Formula; Space group; Method; Remark; Volume of the unit cell [Å³]; Number of formula units Z
MgV₂Rh₃; P4/mmm; DFT-PBEsol; -; 82.71; 1
CuCdSn₄O₆; Pm; DFT-PBEsol; doubtful; 207.3; 1